## H3F2 [P1], at 6 GPa
HSE06+D3(BJ) results
calculated smallest direct gap: 10.86 eV

## FeZr₃F₁₅ [#167]
r2SCAN+U results
shear elastic modulus: 57.0 GPa
E: 145 GPa
Poisson coefficient: 0.27
mass density: 4.48 g/cc
bulk modulus B: 102 GPa
universal anisotropy index (5G_V/G_R + K_V/K_R − 6): 2.6

## CaMg₃Zn₈ [#156]
r²SCAN results
absorptive part of the interband relative permittivity at 3 eV: 11
absorptive part of the interband relative permittivity at 5 eV: 2.6

## kesterite CdAg₂SnS₄
PBEsol results
wavenumber of the lowest-lying optical phonon at the Brillouin zone centre (negative if imaginary): 30.97 1/cm

## YMoO₄ [#15]
PBEsol+U results
total (electronic + ionic) dielectric constant: 20.1

## Cs₅SiAs₃ [#62]
r2SCAN+rVV10 results
elastic constant C44: 7.7 GPa
elastic constant C55: 6.2 GPa
elastic constant C66: 9.1 GPa

## Ca₂VN₃ [#15]
r²SCAN results
highest LO frequency of the IR-active modes: 965 1/cm

## Ge₂Nb₂O₇ [#4]
r²SCAN results
NN Nb–O separation: 1.79 Å
NN Ge–O separation: 1.86 Å

## Zr₉Ni₂P₄ [#127]
r²SCAN results
compression modulus: 146 GPa

## CuBi₂S₃F [#11]
PBEsol results
calculated band gap: 0.00 eV

## HoAsS [#62]
r²SCAN results
absorption cross section per unit volume of a small sphere in water from 400 to 700 nm: 16 μm²/μm³
absorption cross section per unit volume of a small sphere in water from 700 to 1350 nm: 3.2 μm²/μm³

## HfPd₂Pt [#139]
r²SCAN results
Drude plasma frequency: 4.43 eV
root-mean-square Fermi velocity: 6.06 ×10⁵ m/s
ρ·λ: 16.2 ×10⁻¹⁶ Ω m²
ħω_p,min: 3.95 eV
maximum plasma frequency: 5.26 eV
electrical resistivity times electron mean free path (ρ·λ) for transport along the best axis: 12.5 ×10⁻¹⁶ Ω m²

## LiNb₃O₈ [#63], negative charge carriers (e⁻)
HSE06 + spin-orbit coupling results
thermopower at 900 K for a doping level of 1e+18 cm⁻³: -685 μV K⁻¹
thermopower at 900 K for a doping level of 1e+19 cm⁻³: -486 μV K⁻¹
thermopower at 900 K for a doping level of 1e+20 cm⁻³: -289 μV K⁻¹
thermopower at 900 K for a doping level of 1e+21 cm⁻³: -99 μV K⁻¹

## La₃Ni₂Al₇ [#166]
r²SCAN results
ε_1 at 633 nm: 0.58
imaginary part of the dielectric constant at a wavelength of 633 nm: 27

## Mg₂Ga₇ [#162]
r²SCAN results
absorptive part of the interband relative permittivity at 3 eV: 12
absorptive part of the interband relative permittivity at 5 eV: 1.9

## La₃Ru [#62]
r2SCAN+DMFT at 600 K with a fixed double counting, paramagnetic results
DMFT spectral gap in the paramagnetic state: 0.0 eV
DMFT mass enhancement: 1.02
DMFT electronic specific heat coefficient per formula unit: 10.7 mJ/(mol K²)
maximum DMFT instantaneous local moment √⟨m_z²⟩: 1.47 Bohr magnetons
maximum persistent local moment μ_loc (one Cartesian component, paramagnetic DMFT): 0.06 Bohr magnetons

## Rh₂Si/CdSe(0001) Schottky junction
r2SCAN with HSE06 band edges results
remark: this method failed a lab check: a barrier's change between two contacts on one III–V crystal; this method failed a lab check: a barrier's change between two nitrides or other such compounds on Si or Ge
φ_Bn: -0.20 eV
φ_Bp: 1.62 eV

## piemontite (Ca₂MnAl₂Si₃O₁₂(OH))
r2SCAN+U results
mean atomic volume: 10.5 Å³ per atom

## Hf₃Zn₂ [#139]
r²SCAN results
mean atomic volume: 18.8 Å³ per atom

## edgarbaileyite (Hg₆Si₂O₇), chlorine-on-oxygen substitution, Wyckoff 8j, x = 0.19, y = 0.18, z = 0.26, at equilibrium with the decomposition phases
r2SCAN with HSE06 band edges results
formation energy ΔE_f with the Fermi level at the center of the bandgap: 2.37 eV

## In₂VO₅ [#33], at a temperature of 300 K
r2SCAN+U results
κ_L along a: 5.3 W/m·K
b-axis lattice thermal conductivity: 4.1 W/m·K
phonon thermal conductivity parallel to c: 5.5 W/m·K

## Ti₇VN₈ [#225]
r²SCAN results
Ti 3d PDOS per atom integrated over occupied states: 2.4
normalized first moment of the occupied Ti 3d projected density of states about E_F: -4.18 eV
V 3d PDOS per atom integrated over occupied states: 3.5
normalized first moment of the occupied V 3d projected density of states about E_F: -2.88 eV
N 2p PDOS per atom integrated over occupied states: 4.2
normalized first moment of the occupied N 2p projected density of states about E_F: -5.54 eV

## Ga₄Al₂As₃P₃ [#5]
HSE06 results
calculated band gap: 2.05 eV

## SnCd₄Se₄Te [#160]
PET-MAD-S 1.6 (machine-learned potential) results
mean atomic volume: 24.7 Å³ per atom